Crystal  Space group  Theory  Result
C$_{12}$H$_{11}$Br$_2$NO$_2$  P$\bar{1}$  r2SCAN+rVV10  number of 2p electrons per carbon atom in filled states 2.6; centroid of the occupied C 2p PDOS (E$_{VBM}$ = 0) -5.73 eV; number of 1s electrons per hydrogen atom in filled states 0.7; centroid of the occupied H 1s PDOS (E$_{VBM}$ = 0) -5.96 eV; number of 2p electrons per oxygen atom in filled states 4.3; centroid of the occupied O 2p PDOS (E$_{VBM}$ = 0) -4.82 eV
AuY$_3$S  Pnma  r2SCAN+rVV10  number of 4d electrons per yttrium atom in filled states 2.1; occupied Y 4d band center relative to the Fermi level -2.22 eV; number of 5d electrons per gold atom in filled states 9.5; occupied Au 5d band center relative to the Fermi level -5.04 eV; number of 3p electrons per sulfur atom in filled states 4.6; occupied S 3p band center relative to the Fermi level -5.13 eV
PuMgCsF$_6$  Imma  r2SCAN+U  number of 5p electrons per cesium atom in filled states 5.9; centroid of the occupied Cs 5p PDOS (E$_{VBM}$ = 0) -7.69 eV; number of 6d electrons per plutonium atom in filled states 0.9; centroid of the occupied Pu 6d PDOS (E$_{VBM}$ = 0) -5.72 eV; number of 5f electrons per plutonium atom in filled states 5.2; centroid of the occupied Pu 5f PDOS (E$_{VBM}$ = 0) -0.43 eV
InSc$_2$K$_3$Te$_6$  C2/m  r2SCAN+rVV10  number of 5p electrons per indium atom in filled states 1.7; number of 5s electrons per tellurium atom in filled states 1.8; centroid of the occupied Te 5s PDOS (E$_{VBM}$ = 0) -10.33 eV; number of 5p electrons per tellurium atom in filled states 4.8; centroid of the occupied Te 5p PDOS (E$_{VBM}$ = 0) -1.83 eV
YLaB$_{12}$  Fm$\bar{3}$m  r²SCAN  number of 5d electrons per lanthanum atom in filled states 1.6; occupied La 5d band center relative to the Fermi level -5.10 eV; number of 4f electrons per lanthanum atom in filled states 0.3; occupied La 4f band center relative to the Fermi level -2.69 eV; number of 4d electrons per yttrium atom in filled states 1.6; occupied Y 4d band center relative to the Fermi level -4.34 eV
Sc$_2$CeCs$_3$S$_6$  C2/m  r2SCAN+rVV10  number of 5p electrons per cesium atom in filled states 5.9; centroid of the occupied Cs 5p PDOS (E$_{VBM}$ = 0) -10.08 eV; number of 5d electrons per cerium atom in filled states 1.8; number of 4f electrons per cerium atom in filled states 1.2; centroid of the occupied Ce 4f PDOS (E$_{VBM}$ = 0) -0.32 eV; number of 3d electrons per scandium atom in filled states 1.5
BTe$_3$O$_3$F$_{15}$  P6$_3$/m  r2SCAN+rVV10  number of 2p electrons per boron atom in filled states 1.0; centroid of the occupied B 2p PDOS (E$_{VBM}$ = 0) -3.67 eV; number of 5s electrons per tellurium atom in filled states 0.7; centroid of the occupied Te 5s PDOS (E$_{VBM}$ = 0) -9.24 eV; number of 5p electrons per tellurium atom in filled states 1.0; centroid of the occupied Te 5p PDOS (E$_{VBM}$ = 0) -5.08 eV
Ba2SnF8  C2/m  r²SCAN  number of 5p electrons per barium atom in filled states 5.9; centroid of the occupied Ba 5p PDOS (E$_{VBM}$ = 0) -8.65 eV; number of 5s electrons per tin atom in filled states 0.5; centroid of the occupied Sn 5s PDOS (E$_{VBM}$ = 0) -6.01 eV; number of 5p electrons per tin atom in filled states 0.7; centroid of the occupied Sn 5p PDOS (E$_{VBM}$ = 0) -3.80 eV
Ir$_3$RuNi$_3$  P6$_3$/m  r²SCAN  number of 3d electrons per nickel atom in filled states 8.8; occupied Ni 3d band center relative to the Fermi level -2.12 eV; number of 4d electrons per ruthenium atom in filled states 7.2; occupied Ru 4d band center relative to the Fermi level -3.77 eV; number of 5d electrons per iridium atom in filled states 7.9; occupied Ir 5d band center relative to the Fermi level -3.93 eV
Ga$_4$PdRh$_2$Y  R$\bar{3}$m  r²SCAN  number of 4d electrons per yttrium atom in filled states 2.1; occupied Y 4d band center relative to the Fermi level -2.22 eV; number of 4d electrons per rhodium atom in filled states 8.4; occupied Rh 4d band center relative to the Fermi level -2.78 eV; number of 4d electrons per palladium atom in filled states 9.2; occupied Pd 4d band center relative to the Fermi level -4.13 eV
ReDyBa$_2$O$_6$  Fm$\bar{3}$m  r²SCAN  number of 2p electrons per oxygen atom in filled states 5.0; occupied O 2p band center relative to the Fermi level -4.43 eV
Ag$_4$Pd$_3$Li$_2$  C2/m  r²SCAN  number of 4d electrons per palladium atom in filled states 9.6; occupied Pd 4d band center relative to the Fermi level -2.20 eV; number of 4d electrons per silver atom in filled states 9.9; occupied Ag 4d band center relative to the Fermi level -4.63 eV
RbUS$_2$O$_8$  P6$_3$/mmc  r2SCAN+U  number of 4p electrons per rubidium atom in filled states 6.0; centroid of the occupied Rb 4p PDOS (E$_{VBM}$ = 0) -11.10 eV; number of 6d electrons per uranium atom in filled states 1.0; centroid of the occupied U 6d PDOS (E$_{VBM}$ = 0) -7.09 eV; number of 5f electrons per uranium atom in filled states 3.2; centroid of the occupied U 5f PDOS (E$_{VBM}$ = 0) -0.10 eV
La5Ir6In11  Cmmm  r²SCAN  number of 5s electrons per indium atom in filled states 1.1; occupied In 5s band center relative to the Fermi level -5.86 eV; number of 5p electrons per indium atom in filled states 2.0; occupied In 5p band center relative to the Fermi level -2.97 eV
Pt$_7$Li  Fm$\bar{3}$m  r²SCAN  number of 5d electrons per platinum atom in filled states 8.9; occupied Pt 5d band center relative to the Fermi level -3.47 eV
CdPb$_2$Br$_6$  P$\bar{3}$  r2SCAN+rVV10  number of 6s electrons per lead atom in filled states 2.0; centroid of the occupied Pb 6s PDOS (E$_{VBM}$ = 0) -6.41 eV; number of 6p electrons per lead atom in filled states 1.4; number of 4d electrons per cadmium atom in filled states 10; centroid of the occupied Cd 4d PDOS (E$_{VBM}$ = 0) -7.33 eV; number of 4p electrons per bromine atom in filled states 5.5
AlRu$_2$B$_2$  I4/mmm  r²SCAN  number of 4d electrons per ruthenium atom in filled states 7.3; occupied Ru 4d band center relative to the Fermi level -2.66 eV; number of 3p electrons per aluminum atom in filled states 2.0; occupied Al 3p band center relative to the Fermi level -3.37 eV; number of 2p electrons per boron atom in filled states 2.2; occupied B 2p band center relative to the Fermi level -4.33 eV
AlLaSi$_2$  P$\bar{3}$m1  r²SCAN  number of 3p electrons per silicon atom in filled states 2.9; occupied Si 3p band center relative to the Fermi level -3.42 eV
In$_4$ZnAu$_3$Ba$_2$  P$\bar{4}$m2  r²SCAN  number of 5p electrons per barium atom in filled states 6.0; occupied Ba 5p band center relative to the Fermi level -13.71 eV; number of 5d electrons per gold atom in filled states 9.7; occupied Au 5d band center relative to the Fermi level -4.69 eV; number of 3d electrons per zinc atom in filled states 10; occupied Zn 3d band center relative to the Fermi level -7.38 eV
Al$_2$SbTe$_4$  P4/nnc  r2SCAN+rVV10  number of 3p electrons per aluminum atom in filled states 1.8; number of 5s electrons per antimony atom in filled states 1.9; centroid of the occupied Sb 5s PDOS (E$_{VBM}$ = 0) -8.48 eV; number of 5p electrons per antimony atom in filled states 2.8; centroid of the occupied Sb 5p PDOS (E$_{VBM}$ = 0) -2.90 eV; number of 5s electrons per tellurium atom in filled states 1.7
Ga7Al2  P-31m  r²SCAN  number of 4s electrons per gallium atom in filled states 1.2; occupied Ga 4s band center relative to the Fermi level -5.29 eV; number of 4p electrons per gallium atom in filled states 1.8; occupied Ga 4p band center relative to the Fermi level -4.61 eV; number of 3p electrons per aluminum atom in filled states 1.8; occupied Al 3p band center relative to the Fermi level -4.75 eV
W3Mn3C  Fd-3m  r²SCAN  number of 5d electrons per tungsten atom in filled states 5.0; occupied W 5d band center relative to the Fermi level -3.05 eV; number of 3d electrons per manganese atom in filled states 5.7; occupied Mn 3d band center relative to the Fermi level -2.70 eV; number of 2p electrons per carbon atom in filled states 3.3; occupied C 2p band center relative to the Fermi level -5.66 eV
BaMnPuO6  P-31c  r2SCAN+U  number of 5p electrons per barium atom in filled states 5.9; centroid of the occupied Ba 5p PDOS (E$_{VBM}$ = 0) -10.69 eV; number of 3d electrons per manganese atom in filled states 4.8; centroid of the occupied Mn 3d PDOS (E$_{VBM}$ = 0) -4.02 eV; number of 6d electrons per plutonium atom in filled states 1.5; centroid of the occupied Pu 6d PDOS (E$_{VBM}$ = 0) -3.73 eV
C$_{10}$H$_8$O$_2$  P$\bar{1}$  r2SCAN+rVV10  number of 2p electrons per carbon atom in filled states 2.7; centroid of the occupied C 2p PDOS (E$_{VBM}$ = 0) -4.75 eV; number of 1s electrons per hydrogen atom in filled states 0.7; centroid of the occupied H 1s PDOS (E$_{VBM}$ = 0) -5.79 eV; number of 2p electrons per oxygen atom in filled states 4.6; centroid of the occupied O 2p PDOS (E$_{VBM}$ = 0) -3.81 eV
Ac$_3$NdK$_4$S$_8$  R$\bar{3}$m  r2SCAN+rVV10  number of 3p electrons per potassium atom in filled states 6.0; centroid of the occupied K 3p PDOS (E$_{VBM}$ = 0) -12.35 eV; number of 5d electrons per neodymium atom in filled states 1.7; number of 6d electrons per actinium atom in filled states 1.8; number of 5f electrons per actinium atom in filled states 0.5; centroid of the occupied Ac 5f PDOS (E$_{VBM}$ = 0) -1.62 eV
LuSeAt  Pmmn  r2SCAN+rVV10  number of 5d electrons per lutetium atom in filled states 1.9; number of 4f electrons per lutetium atom in filled states 14; centroid of the occupied Lu 4f PDOS (E$_{VBM}$ = 0) -4.59 eV; number of 4p electrons per selenium atom in filled states 4.7; centroid of the occupied Se 4p PDOS (E$_{VBM}$ = 0) -2.34 eV; number of 6p electrons per astatine atom in filled states 5.2
Sn₂CaBaO₆  Pmc2₁  r²SCAN  number of 5p electrons per barium atom in filled states 5.9; centroid of the occupied Ba 5p PDOS (E$_{VBM}$ = 0) -9.95 eV; number of 5s electrons per tin atom in filled states 0.6; centroid of the occupied Sn 5s PDOS (E$_{VBM}$ = 0) -6.47 eV; number of 5p electrons per tin atom in filled states 0.9; centroid of the occupied Sn 5p PDOS (E$_{VBM}$ = 0) -3.69 eV
AuSrBa  I4mm  r2SCAN+rVV10  number of 5p electrons per barium atom in filled states 6.0; occupied Ba 5p band center relative to the Fermi level -14.39 eV; number of 5d electrons per gold atom in filled states 9.8; occupied Au 5d band center relative to the Fermi level -4.64 eV
MgZn2Al  Cmcm  r²SCAN  number of 3d electrons per zinc atom in filled states 10; occupied Zn 3d band center relative to the Fermi level -7.74 eV; number of 3p electrons per aluminum atom in filled states 3.6; occupied Al 3p band center relative to the Fermi level -3.23 eV
Ga7Sn  I4/mmm  r²SCAN  number of 5p electrons per tin atom in filled states 2.2; occupied Sn 5p band center relative to the Fermi level -3.85 eV
YNi3ZnB  P6/mmm  r²SCAN  number of 2p electrons per boron atom in filled states 2.8; occupied B 2p band center relative to the Fermi level -4.46 eV
Mo$_2$LaCaO$_8$  I$\bar{4}$  r2SCAN+U  number of 2p electrons per oxygen atom in filled states 4.8; centroid of the occupied O 2p PDOS (E$_{VBM}$ = 0) -4.60 eV